r²SCAN+D3(BJ)-ATM run on Nb4Au3 (P6/mmm) finished: unit cell volume = 123.8 Å³, number of atoms in the cell = 7